DFT results

Crystal & Space group & System & Theory & Result \\
\hline
CdNi$_2$Sr & R$\bar{3}$m, #166 & - & PBEsol+DMFT & Sommerfeld constant 6.368 mJ/(mol K²) \\
SnMgLa$_2$C & P4/mmm, #123 & - & r²SCAN & distance to the convex hull 58 meV per atom; cohesive energy (E$_{coh}$) 4.59 eV atom⁻¹; N(E$_F$) 0.16 per eV per atom; γ$_{bare}$ 1.85 mJ/(mol K²); density ρ 5.72 g/cc; formation energy E$_f$ calculated with spin–orbit coupling (SOC) -0.503 eV atom⁻¹ \\
RuV$_7$ & I4/mmm, #139 & - & r²SCAN & distance to the convex hull 0.0 meV per atom; cohesive energy (E$_{coh}$) 5.07 eV atom⁻¹; N(E$_F$) 1.07 per eV per atom; γ$_{bare}$ 20.16 mJ/(mol K²); density ρ 7.22 g/cc \\
CrVO4-type TlPO$_4$ & - & - & PBEsol & lowest optical-branch frequency at the BZ center (negative for an imaginary mode) 26.51 cm^-1; average linear thermal expansion coefficient at 300 K 5.161 10⁻⁶/K; mean Gruneisen parameter ⟨γ⟩ (300 K) 0.461; C$_p$ at 300 K 105.06 J/(mol K); S(298.15 K) 124.50 J/(mol K) \\
Pd3Pb with Sn on 1 of 5 Pb sites & - & - & r²SCAN & relative formation volume -11.2 %; enthalpy of formation -0.369 eV/atom; ΔE vs. competing phases 0.00076 eV/atom \\
NiCaCN(100) slab & P4/nmm, #129 & thickness t = 5.1 Å & PBEsol+DMFT & Sommerfeld constant 5.248 mJ/(mol K²) \\
Ca3Cu2Al3 & Pnma & - & r²SCAN & distance to the convex hull 63 meV per atom; cohesive energy (E$_{coh}$) 3.34 eV atom⁻¹; N(E$_F$) 0.56 per eV per atom; γ$_{bare}$ 10.64 mJ/(mol K²); density ρ 3.09 g/cc \\
SrMg4Sn2 & P42/mnm & - & r²SCAN & distance to the convex hull 17 meV per atom; cohesive energy (E$_{coh}$) 2.55 eV atom⁻¹; N(E$_F$) 0.38 per eV per atom; γ$_{bare}$ 6.30 mJ/(mol K²); density ρ 3.81 g/cc; formation energy E$_f$ calculated with spin–orbit coupling (SOC) -0.382 eV atom⁻¹ \\